First-principles data

When monoclinic NiZr4S8 (C2/m) is calculated with r2SCAN, the net moment is 0.00 μB/atom. When NaW2O4I4Cl (Cc) is calculated with r2SCAN+rVV10, the net moment is 0.00 μB/atom.